Simulation summary

Bi2AlSe2BrCl4 (P-1) by r2SCAN+rVV10 => depth of the monolayer conduction band minimum below the vacuum level 6.19 eV, vertical distance between the top and bottom atoms of a layer 13.66 Å, repeat distance per layer in the bulk 10.36 Å, shortest interlayer contact 3.41 Å
C10H8Cl2N2OPb (C2) by r2SCAN+rVV10 => depth of the monolayer conduction band minimum below the vacuum level 3.53 eV, vertical distance between the top and bottom atoms of a layer 6.44 Å, repeat distance per layer in the bulk 5.81 Å, shortest interlayer contact 2.19 Å
InSb3S6 (Cmc21) by r2SCAN+rVV10 => depth of the monolayer conduction band minimum below the vacuum level 4.26 eV, vertical distance between the top and bottom atoms of a layer 6.09 Å, repeat distance per layer in the bulk 6.96 Å, shortest interlayer contact 3.35 Å
MoS2 (P63/mmc) by r2SCAN+rVV10 => depth of the monolayer conduction band minimum below the vacuum level 4.42 eV, vertical distance between the top and bottom atoms of a layer 3.11 Å, layer strain upon isolation from the bulk 0.0 %, repeat distance per layer in the bulk 6.26 Å, shortest interlayer contact 3.64 Å